CsNaZnCl4 (P21/m) by r2SCAN+rVV10 → energy above hull 21 meV/atom, cohesive energy 3.19 eV/atom, density 3.08 g/cm³
orthorhombic CrMo2W3 (Cmmm) by r2SCAN → sizes of spin moments (with spin-orbit coupling, Cr) 0.31 μB, net spin moment (with spin-orbit coupling) 0.22 μB per formula unit
Ti6FeIn2 (Amm2) by r2SCAN → largest spin moment within a sphere 0.91 μB
tetragonal Ag3MgZn2 (P4/mmm) by r2SCAN → quadrupole coupling size (Zn) 0.487 MHz, highest NQR line (Zn) 0.146 MHz
tetragonal Bi2O2Se(112) deposited on cubic BP(111)B by r2SCAN+rVV10 → work of separation 1.64 J/m², shortest distance across 1.36 Å
monoclinic BeMgSe2 (Cm) by r2SCAN → r2SCAN gap without the coupling 3.33 eV
cubic Na6O9S2 (Fm-3m) by r2SCAN → electrons per atom (filled shells, S 3p) 1.2, band centre from the valence band top (filled shells, S 3p) -7.77 eV, electrons per atom (filled shells, O 2p) 5.0, band centre from the valence band top (filled shells, O 2p) -4.04 eV
monoclinic C6H16I2N2Pt (C2/c) by r2SCAN+rVV10 → energy above hull 143 meV/atom, cohesive energy 3.96 eV/atom, density 3.27 g/cm³, formation energy with spin-orbit coupling -0.169 eV/atom
Mn2MoO6 (P-1) by r2SCAN+U (remark: the magnetic order is undecided) → largest atomic moment 4.09 μB, magnetisation 0.30 T, lead of parallel spins over the best other order -12 meV per magnetic atom
trigonal Br6CsPaTl (P-31c) by r2SCAN+rVV10 shifted to the HSE06 gap → refractive index at long wavelengths 1.77, electronic permittivity 3.12, refractive index at 589 nm 1.80, birefringence at long wavelengths 0.045, birefringence at 589 nm 0.049, Abbe number 33
monoclinic La2MnO6Rh (C2/m) by r2SCAN + spin-orbit coupling → orbital moments (spins along b, Rh) 0.009 μB
monoclinic Bi4Pd3 (C2/m) by r2SCAN → states at the Fermi level per eV per atom of its element (Pd 4d) 0.22, states at the Fermi level per eV per atom of its element (Bi 6s) 0.046, states at the Fermi level per eV per atom of its element (Bi 6p) 0.41
tetragonal CuLa2Pd3Zn4 (P-4m2) by r2SCAN → colour CIELAB (L*) 82, colour CIELAB (a*) -3, colour CIELAB (b*) 10, colour CIELAB (C*) 10
cubic F12Hg3NaRb4 (Im-3m) by r2SCAN → states at the Fermi level 0.26 per eV per atom
cubic InZnZr6 (Pm-3) by PBEsol → computed band gap 0.00 eV
C14H12F12I2N2 (P-1), at 2 GPa by HISS (remark: doubtful) → mean electron effective mass 4.23 electron masses
monoclinic Ga6O14Sr5 (P2_1/c), nitrogen dopant on an oxygen site, reduced coordinates (0.34, 0.24, 0.64), position 4e by r2SCAN with HSE06 band edges → unpaired electrons (charge +3) 0.00, unpaired electrons (charge +2) 1, unpaired electrons (charge +1) 0.00, unpaired electrons (charge 0) 1, unpaired electrons (charge -1) 0.00
orthorhombic CdCu2Se2SnTe2 (Fmm2) by r2SCAN + spin-orbit coupling (remark: The undoped crystal's own electrons and holes change the coefficient by 10 μV/K or more up to 10¹⁹ per cm³ at 300 K, up to 10²⁰ at 600 K and up to 10²⁰ at 900 K, and the second set's often at heavier doping and lower temperature too. Those values, of which some even have their sign reversed, hang on the overlap, and on giving electrons and holes the same relaxation time. r2SCAN can close a real gap. HSE06 gives these bands a gap of 0.39 eV) → undoped Seebeck coefficient (c, 300 K) -12 μV/K, undoped Seebeck coefficient (c, 600 K) -32 μV/K, undoped Seebeck coefficient (c, 900 K) -33 μV/K
monoclinic C3Lu2Mo2 (C2/m) by r2SCAN → interband ε2 (3 eV) 14, interband ε2 (5 eV) 8.4
tetragonal CuRh4Ti5 (P4/mmm) by r2SCAN (remark: doubtful) → density of states within about 0.2 eV of the Fermi level 1.068 states/eV per atom
MgZr3Mn2 (P4/mmm) by r2SCAN → quadrupole coupling size (Mn) 16.9 MHz, highest NQR line (Mn) 5.08 MHz
orthorhombic InN2Sc (Pna2_1) by r2SCAN, harmonic → top of the phonon spectrum by r2SCAN 685 cm⁻¹, lowest phonon among the waves that double the cell (negative if imaginary) by r2SCAN 71 cm⁻¹, ratio of the lowest phonon gap's upper edge to its lower (1 if there is no gap) by r2SCAN 1.34, harmonic heat capacity per volume at 298 K by r2SCAN 2.111 MJ/(m³·K)
tetragonal AuGaZr2 (I4/mmm) by PBEsol → volume 18.6 Å³ per atom
orthorhombic BRh5Si2 (Pbam) by r2SCAN → plasma frequency 2.48 eV, rms Fermi velocity 2.84 ×10⁵ m/s, resistivity times mean free path 24.9 ×10⁻¹⁶ Ω m², lowest plasma frequency 1.95 eV, highest plasma frequency 2.82 eV, resistivity times mean free path along best axis 20.1 ×10⁻¹⁶ Ω m²